DFT results

NaMgHgF5 (C2/c) / r²SCAN / distance to the next valence band: 0.00 eV